compound	space group	system	functional	remark	result
MnP₃O₉	P1̄, triclinic	-	r²SCAN+U	-	Curie–Weiss temperature -16 K
YIn₁₇Al₆O₃₆	P1, triclinic	-	HSE	-	calculated band gap in the presence of spin-orbit coupling 3.43 eV
Cu₆TaNbSe₈	F4̄3m, cubic	-	r²SCAN	-	calculated band gap in the presence of spin-orbit coupling 1.61 eV
Mg₃Sb₂(101̄1) with an Al(110) overlayer	-	-	r²SCAN+rVV10	this method failed a lab check: work of separation	separation work 0.714 J/m^2
amorphous As–S (24 at.% As and 76 at.% S)	-	-	r²SCAN+rVV10	a learned potential made the glass	harmonic heat capacity at 100 K 0.319 J/(g K); harmonic heat capacity at 150 K 0.409 J/(g K); harmonic heat capacity at 200 K 0.466 J/(g K); harmonic heat capacity at 250 K 0.501 J/(g K); harmonic heat capacity at 300 K 0.524 J/(g K); harmonic heat capacity at 400 K 0.550 J/(g K)
BaIr₂GaAs	I4mm, tetragonal	-	r²SCAN	-	resistivity–mean free path product along the worst axis 39.8 ×10⁻¹⁶ Ω m²
Fr2Sr2BiSb	P4mm	-	r²SCAN+rVV10	-	Sb 5p electron count per atom (filled states) 4.9; occupied Sb 5p band center relative to the valence band maximum -0.58 eV
amorphous Ga17Sb15Te62Se6	-	-	r²SCAN+rVV10	a learned potential made the glass	average Born effective charge of Ga 2.43 e; average Born effective charge of Sb 3.11 e; average Born effective charge of Se -2.43 e; average Born effective charge of Te -1.19 e
CsAsTeO₆	P312, trigonal	-	r²SCAN	-	energy above the convex hull 0.0 meV per atom; crystal binding energy relative to isolated atoms 3.94 eV per atom; ρ 4.75 g/cc; spin-orbit-corrected formation energy per atom -1.394 eV per atom
VTc₂Ge	Fm3̄m, cubic	-	r²SCAN+DMFT at 600 K with a fixed double counting	-	DMFT magnetic-ion character of the band-edge states (lesser of the two edge values, 0 if there is no gap or a broad band defines it) 0.00 %
VMnSi₄	C2/m, monoclinic	-	r²SCAN	-	Curie point Tc 191 K; magnetic transition temperature (MFA) 321 K; Curie–Weiss temperature 321 K; width of the magnon spectrum 529 meV
Au4GeSb3	Pm-3m	-	PET-OMAD-S (machine-learned potential)	without LO-TO splitting	highest-frequency Γ mode without LO–TO splitting 141 cm^-1
Hg0.629Zn0.371Se	F-43m	random alloy	HSE	-	calculated bandgap energy 0.66 eV
Mg3YSc3	-	(0001) film, about 13 Å thick (on the ordered crystal's own axes), with Cd for the outermost Mg	GGA-PBEsol	-	electronic DOS in a window of about ±0.2 eV centered on the Fermi energy 1.649 states/eV per atom
Ag2In2GeSe6	Cc	-	r²SCAN+rVV10	-	energy above the convex hull 7 meV per atom; crystal binding energy relative to isolated atoms 3.35 eV per atom; ρ 5.75 g/cc
Mg₂ZnAs₂	P3m1, trigonal	-	r²SCAN	without LO-TO splitting	highest-frequency Γ mode without LO–TO splitting 308 cm^-1